Computed values

## OsB (#187)
r²SCAN, harmonic, at constant volume results
harmonic heat capacity at 298 K by r2SCAN: 36.4 J/(mol K)

## BaS₂ (#15), element: Ba
r²SCAN, harmonic, at constant volume results
harmonic heat capacity at 298 K by r2SCAN: 69.6 J/(mol K)

## YTa₃N₆ (#11)
r²SCAN+rVV10, harmonic, at constant volume results
harmonic heat capacity at 298 K by r2SCAN: 182 J/(mol K)

## Sc₂Hf₃GaSb₃ (#193), element: Sb
r²SCAN+rVV10, harmonic, at constant volume results
harmonic heat capacity at 298 K by r2SCAN: 213.3 J/(mol K)